Computed values

When Mg4Pt2GaSi (P-6m2) is calculated with r²SCAN, the bare intraband plasma frequency ħω_p is 4.93 eV, the smallest principal value of unscreened ħω_p is 1.14 eV, the lowest plasmon energy is 15.31 eV, the solar absorptance αs (opaque) is 46 %, the daylight transmission at 10 nm thickness is 30 % and the width of the energy range where the principal components of Re ε differ in sign is 0.33 eV.
We ran r²SCAN on MgAgSn (I4/mmm) and found that its bare intraband plasma frequency ħω_p is 7.88 eV, its smallest principal value of unscreened ħω_p is 7.14 eV, its lowest plasmon energy is 11.02 eV, its Q_LSP (−ε′/ε″) at 633 nm is 2.4, its solar absorptance αs (opaque) is 14 % and its daylight transmission at 10 nm thickness is 30 %.
We ran r²SCAN on La3In4Al2 (C2/m) and found that its bare intraband plasma frequency ħω_p is 2.82 eV, its smallest principal value of unscreened ħω_p is 2.64 eV, its lowest plasmon energy is 12.38 eV, its Q_LSP (−ε′/ε″) at 633 nm is 0.20, its solar absorptance αs (opaque) is 43 % and its daylight transmission at 10 nm thickness is 26 %.
We ran r2SCAN+rVV10 on LaAcTh2Sb4 (P2/m) and found that its bare intraband plasma frequency ħω_p is 3.84 eV, its smallest principal value of unscreened ħω_p is 3.78 eV, its lowest plasmon energy is 1.09 eV, its extent of the optically clear region above the plasmon energy is 0.16 eV, its solar absorptance αs (opaque) is 61 % and its daylight transmission at 10 nm thickness is 40 %.
When CaScMg2Au4 (R-3m) is calculated with r²SCAN, the bare intraband plasma frequency ħω_p is 5.70 eV, the smallest principal value of unscreened ħω_p is 5.08 eV, the lowest plasmon energy is 11.22 eV, the Q_LSP (−ε′/ε″) at 633 nm is 1.5, the solar absorptance αs (opaque) is 24 % and the daylight transmission at 10 nm thickness is 44 %.
We ran r²SCAN on CaLaPt (Amm2) and found that its bare intraband plasma frequency ħω_p is 3.70 eV, its smallest principal value of unscreened ħω_p is 2.61 eV, its lowest plasmon energy is 11.04 eV, its Q_LSP (−ε′/ε″) at 633 nm is 0.52, its solar absorptance αs (opaque) is 46 % and its daylight transmission at 10 nm thickness is 44 %.
We ran r²SCAN on LuRhAl (Pnma) and found that its bare intraband plasma frequency ħω_p is 3.85 eV, its smallest principal value of unscreened ħω_p is 2.22 eV, its Q_LSP (−ε′/ε″) at 633 nm is 0.14, its solar absorptance αs (opaque) is 40 %, its daylight transmission at 10 nm thickness is 26 % and its mean imaginary part of the interband dielectric function from 800 to 2500 nm is 39.
We ran r²SCAN on Ca2Rh2Sn (C2/c) and found that its bare intraband plasma frequency ħω_p is 2.54 eV, its smallest principal value of unscreened ħω_p is 1.90 eV, its lowest plasmon energy is 11.34 eV, its solar absorptance αs (opaque) is 46 %, its daylight transmission at 10 nm thickness is 26 % and its width of the energy range where the principal components of Re ε differ in sign is 0.00 eV.
We ran r²SCAN on VRh4Zn2In (P4/mmm) and found that its bare intraband plasma frequency ħω_p is 3.01 eV, its smallest principal value of unscreened ħω_p is 2.82 eV, its lowest plasmon energy is 13.18 eV, its solar absorptance αs (opaque) is 42 %, its daylight transmission at 10 nm thickness is 12 % and its width of the energy range where the principal components of Re ε differ in sign is 0.00 eV.
We ran r²SCAN on Y3Rh4As4 (Immm) and found that its bare intraband plasma frequency ħω_p is 2.58 eV, its smallest principal value of unscreened ħω_p is 1.90 eV, its lowest plasmon energy is 18.15 eV, its solar absorptance αs (opaque) is 51 %, its daylight transmission at 10 nm thickness is 26 % and its width of the energy range where the principal components of Re ε differ in sign is 0.00 eV.
We ran r²SCAN on TiMoGa (I4/mmm) and found that its bare intraband plasma frequency ħω_p is 4.72 eV, its smallest principal value of unscreened ħω_p is 4.17 eV, its lowest plasmon energy is 18.05 eV, its Q_LSP (−ε′/ε″) at 633 nm is 0.03, its solar absorptance αs (opaque) is 39 % and its daylight transmission at 10 nm thickness is 20 %.
When SrAuZn2In (I4mm) is calculated with r²SCAN, the bare intraband plasma frequency ħω_p is 5.60 eV, the smallest principal value of unscreened ħω_p is 5.26 eV, the lowest plasmon energy is 10.43 eV, the Q_LSP (−ε′/ε″) at 633 nm is 0.67, the solar absorptance αs (opaque) is 32 % and the daylight transmission at 10 nm thickness is 26 %.
We ran r²SCAN on Hf2VFe3 (R-3m) and found that its bare intraband plasma frequency ħω_p is 3.98 eV, its lowest plasmon energy is 19.11 eV, its solar absorptance αs (opaque) is 42 %, its daylight transmission at 10 nm thickness is 16 %, its width of the energy range where the principal components of Re ε differ in sign is 0.00 eV and its mean imaginary part of the interband dielectric function from 800 to 2500 nm is 29.
When MnPd7P2 (I4/mmm) is calculated with r²SCAN, the bare intraband plasma frequency ħω_p is 4.57 eV, the Q_LSP (−ε′/ε″) at 633 nm is 0.10, the solar absorptance αs (opaque) is 42 %, the daylight transmission at 10 nm thickness is 25 %, the width of the energy range where the principal components of Re ε differ in sign is 0.00 eV and the mean imaginary part of the interband dielectric function from 800 to 2500 nm is 29.
We ran r²SCAN on Mg8Au2Ga (Immm) and found that its bare intraband plasma frequency ħω_p is 5.67 eV, its smallest principal value of unscreened ħω_p is 5.34 eV, its lowest plasmon energy is 11.43 eV, its Q_LSP (−ε′/ε″) at 633 nm is 0.39, its solar absorptance αs (opaque) is 28 % and its daylight transmission at 10 nm thickness is 15 %.
When Y6PTe5 (C2/m) is calculated with r2SCAN+rVV10, the bare intraband plasma frequency ħω_p is 2.37 eV, the smallest principal value of unscreened ħω_p is 2.20 eV, the lowest plasmon energy is 16.06 eV, the solar absorptance αs (opaque) is 58 %, the daylight transmission at 10 nm thickness is 66 % and the width of the energy range where the principal components of Re ε differ in sign is 0.00 eV.
We ran r²SCAN on Y2MgRh4P3 (P-4m2) and found that its bare intraband plasma frequency ħω_p is 3.26 eV, its smallest principal value of unscreened ħω_p is 3.18 eV, its lowest plasmon energy is 18.50 eV, its solar absorptance αs (opaque) is 48 %, its daylight transmission at 10 nm thickness is 30 % and its width of the energy range where the principal components of Re ε differ in sign is 0.00 eV.
When Pd3InSb2 (P2_1/m) is calculated with r²SCAN, the bare intraband plasma frequency ħω_p is 4.48 eV, the smallest principal value of unscreened ħω_p is 3.46 eV, the lowest plasmon energy is 14.13 eV, the Q_LSP (−ε′/ε″) at 633 nm is 0.34, the solar absorptance αs (opaque) is 36 % and the daylight transmission at 10 nm thickness is 22 %.
We ran r²SCAN on CuMn4S8 (F-43m) and found that its bare intraband plasma frequency ħω_p is 2.18 eV, its lowest plasmon energy is 20.83 eV, its solar absorptance αs (opaque) is 59 %, its daylight transmission at 10 nm thickness is 36 % and its mean imaginary part of the interband dielectric function from 800 to 2500 nm is 12.
We ran r²SCAN on Zr3NiRh2Al3 (P-62m) and found that its bare intraband plasma frequency ħω_p is 3.33 eV, its smallest principal value of unscreened ħω_p is 1.85 eV, its lowest plasmon energy is 16.61 eV, its solar absorptance αs (opaque) is 42 %, its daylight transmission at 10 nm thickness is 16 % and its width of the energy range where the principal components of Re ε differ in sign is 0.00 eV.
We ran r²SCAN on L10 PtCd and found that its bare intraband plasma frequency ħω_p is 7.26 eV, its smallest principal value of unscreened ħω_p is 6.73 eV, its Q_LSP (−ε′/ε″) at 633 nm is 0.39, its solar absorptance αs (opaque) is 35 %, its daylight transmission at 10 nm thickness is 31 % and its width of the energy range where the principal components of Re ε differ in sign is 0.00 eV.
We ran r²SCAN on Pd2AuGa (P4/mmm) and found that its bare intraband plasma frequency ħω_p is 2.83 eV, its smallest principal value of unscreened ħω_p is 2.55 eV, its Q_LSP (−ε′/ε″) at 633 nm is 0.35, its solar absorptance αs (opaque) is 37 %, its daylight transmission at 10 nm thickness is 18 % and its width of the energy range where the principal components of Re ε differ in sign is 0.00 eV.
When Y2AgAu3Al4 (P-4m2) is calculated with r²SCAN, the bare intraband plasma frequency ħω_p is 5.40 eV, the smallest principal value of unscreened ħω_p is 4.51 eV, the lowest plasmon energy is 12.27 eV, the Q_LSP (−ε′/ε″) at 633 nm is 0.52, the solar absorptance αs (opaque) is 38 % and the daylight transmission at 10 nm thickness is 40 %.
When Mg2Ga13 (R-3m) is calculated with r²SCAN, the bare intraband plasma frequency ħω_p is 4.66 eV, the smallest principal value of unscreened ħω_p is 3.88 eV, the lowest plasmon energy is 13.56 eV, the Q_LSP (−ε′/ε″) at 633 nm is 0.38, the solar absorptance αs (opaque) is 26 % and the daylight transmission at 10 nm thickness is 9 %.
We ran r²SCAN on HfFeCo (Imma) and found that its bare intraband plasma frequency ħω_p is 3.70 eV, its smallest principal value of unscreened ħω_p is 3.50 eV, its lowest plasmon energy is 18.08 eV, its Q_LSP (−ε′/ε″) at 633 nm is 0.01, its solar absorptance αs (opaque) is 40 % and its daylight transmission at 10 nm thickness is 16 %.
When CaPd3 (Pm-3m) is calculated with r²SCAN, the bare intraband plasma frequency ħω_p is 4.56 eV, the lowest plasmon energy is 8.83 eV, the Q_LSP (−ε′/ε″) at 633 nm is 0.06, the solar absorptance αs (opaque) is 46 %, the daylight transmission at 10 nm thickness is 29 % and the mean imaginary part of the interband dielectric function from 800 to 2500 nm is 18.
We ran r²SCAN on Ti4Mo3Ga (Pmmm) and found that its bare intraband plasma frequency ħω_p is 4.69 eV, its smallest principal value of unscreened ħω_p is 3.04 eV, its lowest plasmon energy is 14.95 eV, its Q_LSP (−ε′/ε″) at 633 nm is 0.04, its solar absorptance αs (opaque) is 37 % and its daylight transmission at 10 nm thickness is 17 %.
We ran r²SCAN on ordered Ba0.5Ca0.5Pd (R-3m) and found that its bare intraband plasma frequency ħω_p is 2.22 eV, its smallest principal value of unscreened ħω_p is 2.12 eV, its lowest plasmon energy is 8.03 eV, its Q_LSP (−ε′/ε″) at 633 nm is 0.20, its solar absorptance αs (opaque) is 48 % and its daylight transmission at 10 nm thickness is 39 %.
When Pd2RhSb (F-43m) is calculated with r²SCAN, the bare intraband plasma frequency ħω_p is 6.02 eV, the lowest plasmon energy is 8.02 eV, the Q_LSP (−ε′/ε″) at 633 nm is 0.56, the solar absorptance αs (opaque) is 38 %, the daylight transmission at 10 nm thickness is 36 % and the mean imaginary part of the interband dielectric function from 800 to 2500 nm is 20.
We ran r²SCAN on BaPtPb3 (I4mm) and found that its bare intraband plasma frequency ħω_p is 4.21 eV, its smallest principal value of unscreened ħω_p is 3.34 eV, its lowest plasmon energy is 10.55 eV, its Q_LSP (−ε′/ε″) at 633 nm is 0.15, its solar absorptance αs (opaque) is 41 % and its daylight transmission at 10 nm thickness is 23 %.
When AlB2 (P6/mmm) is calculated with r²SCAN, the bare intraband plasma frequency ħω_p is 9.19 eV, the smallest principal value of unscreened ħω_p is 8.44 eV, the lowest plasmon energy is 3.10 eV, the interband transition threshold is 3.80 eV, the extent of the optically clear region above the plasmon energy is 0.70 eV and the Q_LSP (−ε′/ε″) at 633 nm is 3.0.
We ran r²SCAN on VCrMnRu (F-43m) and found that its bare intraband plasma frequency ħω_p is 1.84 eV, its lowest plasmon energy is 9.51 eV, its solar absorptance αs (opaque) is 41 %, its daylight transmission at 10 nm thickness is 12 % and its mean imaginary part of the interband dielectric function from 800 to 2500 nm is 44.